DFT results

formula & space group & functional & Sommerfeld constant γ from r2SCAN [mJ/(mol K²)] \\
\hline
ReNb5Ti4 & P4/m & r2SCAN with the coupling to phonons & 60.82 \\
Pt5Mg3 & Cmmm & r2SCAN with the coupling to phonons & 11.80 \\